r²SCAN predicts that δ′-SrSiO3 (space group P21/c) (at 600 K) has a lattice thermal conductivity along the a axis within a single 100 nm grain of 1.4 W m⁻¹ K⁻¹, a κL along b in a single 100 nm grain of 1.2 W m⁻¹ K⁻¹ and an intragrain lattice thermal conductivity along c for a grain size of 100 nm of 1.3 W m⁻¹ K⁻¹.
r²SCAN predicts that Ba2P2TeO9 (space group P-1, No. 2) (at 300 K) has a lattice thermal conductivity along the a axis within a single 100 nm grain of 1.1 W m⁻¹ K⁻¹, a κL along b in a single 100 nm grain of 1.3 W m⁻¹ K⁻¹ and an intragrain lattice thermal conductivity along c for a grain size of 100 nm of 1.1 W m⁻¹ K⁻¹.
r²SCAN gives La3BeCrS7 (space group P63) (at 300 K) a lattice thermal conductivity along the a axis within a single 100 nm grain of 1.2 W m⁻¹ K⁻¹, a κL along b in a single 100 nm grain of 1.2 W m⁻¹ K⁻¹ and an intragrain lattice thermal conductivity along c for a grain size of 100 nm of 2.5 W m⁻¹ K⁻¹.
r²SCAN gives copper(II) hexafluorotitanate (space group P-1, No. 2) (at 300 K) a lattice thermal conductivity along the a axis within a single 100 nm grain of 2.7 W m⁻¹ K⁻¹, a κL along b in a single 100 nm grain of 2.1 W m⁻¹ K⁻¹ and an intragrain lattice thermal conductivity along c for a grain size of 100 nm of 3.4 W m⁻¹ K⁻¹.
r2SCAN+rVV10 predicts that CrAsS3 (space group Pnma, No. 62) (at 600 K) has a lattice thermal conductivity along the a axis within a single 100 nm grain of 0.96 W m⁻¹ K⁻¹, a κL along b in a single 100 nm grain of 6.2 W m⁻¹ K⁻¹ and an intragrain lattice thermal conductivity along c for a grain size of 100 nm of 0.60 W m⁻¹ K⁻¹.
r²SCAN predicts that NiGe3P4 (space group I-42m, No. 121) (at 600 K) has a lattice thermal conductivity along the a axis within a single 100 nm grain of 11 W m⁻¹ K⁻¹, a κL along b in a single 100 nm grain of 11 W m⁻¹ K⁻¹ and an intragrain lattice thermal conductivity along c for a grain size of 100 nm of 9.4 W m⁻¹ K⁻¹.
r²SCAN predicts that InAlO3 (space group Pnma, No. 62) (at 300 K) has a lattice thermal conductivity along the a axis within a single 100 nm grain of 4.5 W m⁻¹ K⁻¹, a κL along b in a single 100 nm grain of 4.4 W m⁻¹ K⁻¹ and an intragrain lattice thermal conductivity along c for a grain size of 100 nm of 4.6 W m⁻¹ K⁻¹.
r2SCAN+rVV10 predicts that CsAuPSeS2 (space group C2/m, No. 12) (at 600 K) has a lattice thermal conductivity along the a axis within a single 100 nm grain of 0.45 W m⁻¹ K⁻¹, a κL along b in a single 100 nm grain of 0.43 W m⁻¹ K⁻¹ and an intragrain lattice thermal conductivity along c for a grain size of 100 nm of 0.83 W m⁻¹ K⁻¹.
r²SCAN gives Mg2CdS3 (space group Fdd2) (at 300 K) a lattice thermal conductivity along the a axis within a single 100 nm grain of 3.1 W m⁻¹ K⁻¹, a κL along b in a single 100 nm grain of 2.3 W m⁻¹ K⁻¹ and an intragrain lattice thermal conductivity along c for a grain size of 100 nm of 3.0 W m⁻¹ K⁻¹.
r²SCAN gives MnAlSi (space group Pnma) (at 300 K) a lattice thermal conductivity along the a axis within a single 100 nm grain of 16 W m⁻¹ K⁻¹, a κL along b in a single 100 nm grain of 17 W m⁻¹ K⁻¹ and an intragrain lattice thermal conductivity along c for a grain size of 100 nm of 16 W m⁻¹ K⁻¹.
r2SCAN+rVV10 gives Ba2MnAs2 (space group Ibam, No. 72) (at 600 K) a lattice thermal conductivity along the a axis within a single 100 nm grain of 0.72 W m⁻¹ K⁻¹, a κL along b in a single 100 nm grain of 0.59 W m⁻¹ K⁻¹ and an intragrain lattice thermal conductivity along c for a grain size of 100 nm of 1.1 W m⁻¹ K⁻¹.
r2SCAN+U predicts that LaNiO2(O2) (space group P-1) (at 600 K) has a lattice thermal conductivity along the a axis within a single 100 nm grain of 3.0 W m⁻¹ K⁻¹, a κL along b in a single 100 nm grain of 2.9 W m⁻¹ K⁻¹ and an intragrain lattice thermal conductivity along c for a grain size of 100 nm of 2.3 W m⁻¹ K⁻¹.